First-principles data

| Compound | Symmetry | Method | Average distance from the Se site to its first coordination shell [angstrom] |
|---|---|---|---|
| C12H16CdN2Se8 | C2/m, monoclinic | r2SCAN+D3(BJ) | 1.610 |
| LaAg5Se4 | C2/m | r2SCAN meta-GGA | 2.753 |